{"compound": "Ho4Ag2O7", "space_group": "C2/m", "method": "r²SCAN", "cell volume (52 atoms) [Å³]": 812.8, "volume per atom [Å³]": 15.63}
{"compound": "ordered Ge₀.₂₅Si₀.₇₅", "space_group": "R3m", "method": "PBEsol", "cell volume (hexagonal axes, 12 atoms) [Å³]": 249.2}